BaAg2GaSn [P4/nmm, tetragonal]
functional: r²SCAN+SOC
unit cell volume (10 atoms): 251.3 Å³
volume per atom: 25.13 Å³

Pb2I3Cl [Pmn21, orthorhombic]
functional: rev-vdW-DF2
unit cell volume (12 atoms): 430.2 Å³

Ag2TcO2F4 [C2/m, monoclinic]
functional: r2SCAN
conventional cell volume (Z = 2): 254.0 Å³

Ga4PAs2Sb [P-42m]
functional: PET-OMAD-S (machine-learned potential)
unit-cell volume: 187.1 Å³
number of atoms in the cell: 8

Mn2GeBr6 [P-31c, trigonal]
functional: r²SCAN+rVV10
volume of the unit cell: 494.1 Å³
number of formula units Z: 2

Sb2Ni2Al2O9 [Pbam, orthorhombic]
functional: PBE+U
unit-cell volume (Z = 2): 393.3 Å³

BaCu2P2 [P4/nmm, tetragonal]
functional: MACE-MPA-0 (machine-learned potential)
unit cell volume (10 atoms): 185.9 Å³

half-Heusler ZrPdSn
functional: r2SCAN
remark: doubtful: two programs disagree under PBEsol
cell volume: 257.4 Å³
number of formula units Z: 4

W5ReSi12 [P2/m, monoclinic]
functional: r2SCAN
conventional cell volume (Z = 1): 240.1 Å³

ZrMoS4 [P-6m2, hexagonal]
functional: GFN1-xTB (tight binding)
remark: doubtful: it relaxed to a cell whose proportions differ from the given one's by over 8%
volume of the conventional unit cell: 116.8 Å³
number of atoms in the cell: 6

Nb5Mo3 [P4/mmm, tetragonal]
functional: SevenNet-0 (machine-learned potential)
volume of the conventional unit cell: 139.0 Å³
number of formula units Z: 1

wurtzite magnesium telluride [P63mc, hexagonal]
functional: HSE06
unit cell volume: 134.7 Å³
number of atoms in the cell: 4

LaF3 (lanthanum trifluoride) [Fm-3m, cubic]
functional: PBE
cell volume V (Z = 4): 202.1 Å³

Mg2Al3GaO8 [R-3m, rhombohedral]
functional: r2SCAN
unit cell volume (hexagonal axes, 42 atoms): 405.8 Å³
volume per atom: 9.663 Å³

Th7Pb [Fm-3m, cubic]
functional: r2SCAN
unit cell volume: 998.4 Å³
number of formula units Z: 4
volume per atom: 31.20 Å³

CuGa2Al3O8 [P1, triclinic]
functional: PBE
unit-cell volume: 144.3 Å³
number of formula units Z: 1

Nb4NiPt [P2/m, monoclinic]
functional: MACE-MPA-0 (machine-learned potential)
volume of the unit cell: 98.43 Å³
number of atoms in the cell: 6

beta-cobalt monoaluminide
functional: r2SCAN
cell volume V (Z = 1): 22.45 Å³
volume per atom: 11.22 Å³

TiO2 [Pbcn]
functional: r2SCAN
cell volume: 247.2 Å³
number of formula units Z: 8

Sc4S3O4 [Amm2, orthorhombic]
functional: r2SCAN
unit cell volume (22 atoms): 311.3 Å³

CrPS4 (chromium phosphorus tetrasulfide) [C2/m, monoclinic]
functional: rev-vdW-DF2
unit cell volume: 477.0 Å³
number of atoms in the cell: 24

CaNi2AgZn2 [P-3m1, trigonal]
functional: HSE06
unit cell volume: 101.9 Å³
number of formula units Z: 1

Y2Al3BN6 [P3m1, trigonal]
functional: MACE-MPA-0 (machine-learned potential)
volume of the conventional unit cell: 149.2 Å³
number of atoms in the cell: 12

Cd2STe [R-3m]
functional: LDA
cell volume V (hexagonal axes): 275.6 Å³
number of atoms in the cell: 12
volume per atom: 22.97 Å³